DFT results

| Compound | Symmetry | System | Method | Single-grain lattice thermal conductivity κl (a axis, 100 nm grain) [W m⁻¹ K⁻¹] | Lattice thermal conductivity along the b axis within a single 100 nm grain [W m⁻¹ K⁻¹] | c-axis lattice thermal conductivity of a single 100 nm grain [W m⁻¹ K⁻¹] |
|---|---|---|---|---|---|---|
| Mg2MnTaO6 | P1 | at 600 K | r²SCAN+U | 3.0 | 3.0 | 3.1 |
| O9 Rh2 Se3 | P6₃/m | at 300 K | r2SCAN meta-GGA | 2.2 | 2.2 | 6.5 |
| Sc2Te3 | P-31c | at 600 K | r²SCAN+rVV10 | 1.4 | 1.4 | 1.1 |
| Ac1 Pa1 S4 | P4/mmm | at 300 K | r²SCAN+rVV10 | 3.8 | 3.8 | 2.1 |
| Ba2 Fe2 Li1 N3 | C2/c | at 300 K | r2SCAN meta-GGA | 2.8 | 2.1 | 2.4 |
| K5Hf2F13 | C2/m | at 300 K | r2SCAN meta-GGA | 0.73 | 0.89 | 0.94 |
| Au1 P1 | Imma | at 300 K | r2SCAN meta-GGA | 8.4 | 11 | 3.7 |
| Ba2 La2 Se5 | Cmce | at 600 K | r²SCAN+rVV10 | 0.67 | 0.63 | 0.72 |
| Sr7Os4O19 | C2/m | at 300 K | r2SCAN meta-GGA | 1.2 | 1.9 | 1.4 |
| Ba1 S4 Y2 | Cmcm | at 600 K | r²SCAN+rVV10 | 1.8 | 0.99 | 1.1 |
| BaAu2O4 | I41/a | at 300 K | r2SCAN meta-GGA | 6.1 | 6.1 | 6.8 |
| Al4 O8 Ti1 | C2/m | at 300 K | r2SCAN meta-GGA | 6.7 | 21 | 8.1 |